{"formula": "Bi3Ru3O11", "sg": "Pn-3", "xc": "r²SCAN", "saturation magnetisation μ_0M_s [T]": 0.037, "spin polarisation at the Fermi level [%]": -41}
{"formula": "CrPSe3", "sg": "#2", "xc": "r2SCAN+rVV10", "saturation magnetisation μ_0M_s [T]": 0.32}
{"formula": "Cs2RuI2F4", "sg": "#12", "xc": "r2SCAN+rVV10", "saturation magnetisation μ_0M_s [T]": 0.094}
{"formula": "Ag6ReBr12", "sg": "R-3", "xc": "r2SCAN+rVV10", "saturation magnetisation μ_0M_s [T]": 0.024, "spin polarisation at the Fermi level [%]": 67}
{"formula": "Rb2Pa2S5", "sg": "Cmce", "xc": "r2SCAN+rVV10", "saturation magnetisation μ_0M_s [T]": 0.10}
{"formula": "C24H20CuN14O6", "sg": "#2", "xc": "r2SCAN+rVV10", "saturation magnetisation μ_0M_s [T]": 0.019}
{"formula": "Cs4NaPu3Br12", "sg": "#229", "xc": "r2SCAN+rVV10", "saturation magnetisation μ_0M_s [T]": 0.26, "spin polarisation at the Fermi level [%]": 100}
{"formula": "TiNbFe2", "sg": "#123", "xc": "r²SCAN", "saturation magnetisation μ_0M_s [T]": 0.29, "spin polarisation at the Fermi level [%]": 5}
{"formula": "La5Ge2Si", "sg": "#140", "xc": "r²SCAN", "saturation magnetisation μ_0M_s [T]": 0.037, "spin polarisation at the Fermi level [%]": 32}
{"formula": "Ti2Se3", "sg": "#167", "xc": "r²SCAN", "saturation magnetisation μ_0M_s [T]": 0.22, "spin polarisation at the Fermi level [%]": 100}
{"formula": "CaCu3Co4O12", "sg": "Im-3", "xc": "r²SCAN", "saturation magnetisation μ_0M_s [T]": 0.066, "spin polarisation at the Fermi level [%]": -97}
{"formula": "BaSrRh2Sn2", "sg": "#99", "xc": "r²SCAN", "saturation magnetisation μ_0M_s [T]": 0.025, "spin polarisation at the Fermi level [%]": 23}